Simulation summary

According to PET-OMAD-S (machine-learned potential), Pb4STe3 [C2/m] has a volume of the conventional unit cell of 502.0 Å³ and a number of formula units Z of 2. According to PET-MAD-S 1.6 (machine-learned potential), MgCdH3F [Amm2] has a volume of the conventional unit cell of 138.0 Å³, a number of atoms in the cell of 12 and a volume per atom of 11.50 Å³. At the PET-OMAD-S (machine-learned potential) level, BaPdGeSi2 [I4mm] shows a volume of the conventional unit cell (Z = 2) of 199.8 Å³. According to DFT-HSE06, Sn2C3Si3 [Cmm2] has a volume of the conventional unit cell (Z = 2) of 249.4 Å³ and a volume per atom of 15.59 Å³. At the rVV10 level, C18H10Se4 [P-1] shows a volume of the conventional unit cell of 389.3 Å³ and a number of formula units Z of 1. At the DFT-r2SCAN level, Sc6Rh5Ge [Immm] shows a volume of the conventional unit cell of 406.5 Å³ and a number of atoms in the cell of 24. At the PET-MAD-S 1.6 (machine-learned potential) level, TaNb2Mo3 [I4/mmm] shows a volume of the conventional unit cell of 403.7 Å³ and a number of atoms in the cell of 24. At the SevenNet-l3i5 (machine-learned potential) level, WVGeSi3 [P4mm] shows a volume of the conventional unit cell of 81.42 Å³ and a number of formula units Z of 1. According to DFT-PBEsol, Co4CuNiAl2 [Cmmm] has a volume of the conventional unit cell (16 atoms) of 177.3 Å³. At the r2SCAN+rVV10 level, CsNb2Sb2 [P-3m1] shows a volume of the conventional unit cell of 448.6 Å³, a number of formula units Z of 3 and a volume per atom of 29.91 Å³. According to DFT-r2SCAN, Ba4SeTe3 [Pmmm] has a volume of the conventional unit cell of 337.9 Å³ and a number of formula units Z of 1. At the DFT-r2SCAN level, NiCu6Sn2 [P3m1] shows a volume of the conventional unit cell (9 atoms) of 121.2 Å³ and a volume per atom of 13.47 Å³.